Computed values

Ta6Mo5Ir (space group Immm) | r²SCAN | nearest neighbours (Ta–Mo): 2.76 Å | nearest neighbours (Ta–Ir): 2.79 Å
NaTi<sub>3</sub>Bi<sub>5</sub> (space group P6/mmm, hexagonal) | r2SCAN+rVV10 | nearest neighbours (Ti–Bi): 2.86 Å | nearest neighbours (Ti–Ti): 2.86 Å | nearest neighbours (Na–Bi): 3.88 Å
LaMgGa<sub>4</sub> (space group P6/mmm, hexagonal) | r²SCAN | nearest neighbours (Ga–Ga): 2.61 Å | nearest neighbours (Mg–Ga): 2.97 Å | nearest neighbours (La–Ga): 3.32 Å
Na<sub>2</sub>PaHfSe<sub>4</sub> (space group P2/m, monoclinic) | r²SCAN | nearest neighbours (Hf–Se): 2.75 Å | nearest neighbours (Pa–Se): 2.87 Å | nearest neighbours (Na–Se): 2.90 Å